compound & symmetry & functional & result \\
\hline
Rh$_2$MgSi & Fm-3m, No. 225 & DFT-LDA & unit cell volume 206.2 Å³; number of formula units Z 4 \\
SnTiPbSrO$_6$ & F-43m, No. 216 & MACE-MPA-0 (machine-learned potential) & volume of the conventional unit cell (40 atoms) 525.2 Å³ \\